C3Si2 (Imma) was studied in AM05, where its conventional cell volume (Z = 4) equals 191.9 Å³.
caesium tetraiodocadmate (Cs2CdI4) (I-42m) was studied in DFT-r2SCAN, where its cell volume V equals 710.9 Å³ and its number of atoms in the cell equals 14.